crystal  space group  system  functional  lattice contribution to the thermal conductivity along a within one grain of size 100 nm [W m⁻¹ K⁻¹]  lattice thermal conductivity κL of an individual 100 nm crystallite along the b axis [W m⁻¹ K⁻¹]  κL along c in a single 100 nm grain [W m⁻¹ K⁻¹]
CsNbO3  P21/c  at 600 K  r²SCAN  1.0  0.49  0.45
La2SiO5  C2/c  at 300 K  r²SCAN  1.6  1.1  1.4
MgCrO4 (magnesium chromate)  C2/m, no. 12  calculated at 300 K  r²SCAN  1.6  1.4  1.7
ZnBeS2  I-42d, no. 122  calculated at 600 K  r²SCAN  4.4  4.4  4.1